r²SCAN+U gives Mg₇FeSi₄O₁₆ (space group P-1) (300 K) a lattice thermal conductivity of 8.1 W/(m K), an isotopically pure lattice thermal conductivity of 8.2 W/(m K), a lattice thermal conductivity in 100 nm grains of 5.7 W/(m K), a lattice thermal diffusivity of 3.0 mm²/s, an isochoric heat capacity of 2.70 MJ/(m³ K) and a heat capacity weighted anharmonic linewidth percent of frequency of 1.4.

r²SCAN+U gives ZnCoCr₄O₈ (space group F-43m) (300 K) a lattice thermal conductivity of 47 W/(m K), an isotopically pure lattice thermal conductivity of 48 W/(m K), a lattice thermal conductivity in 100 nm grains of 17 W/(m K), a lattice thermal diffusivity of 16 mm²/s, an isochoric heat capacity of 2.90 MJ/(m³ K) and a heat capacity weighted anharmonic linewidth percent of frequency of 0.48.

r²SCAN predicts that ScNbSi₂O₈ (space group I-4m2) (300 K) has a lattice thermal conductivity (a) of 15 W/(m K), a lattice thermal conductivity (b) of 15 W/(m K) and a lattice thermal conductivity (c) of 17 W/(m K).

r²SCAN+rVV10 gives In₇Te₁₀ (space group R32) (300 K) a lattice thermal conductivity of 0.57 W/(m K), an isotopically pure lattice thermal conductivity of 0.57 W/(m K), a lattice thermal conductivity in 100 nm grains of 0.36 W/(m K), a lattice thermal diffusivity of 0.52 mm²/s, an isochoric heat capacity of 1.11 MJ/(m³ K) and a heat capacity weighted anharmonic linewidth percent of frequency of 2.3.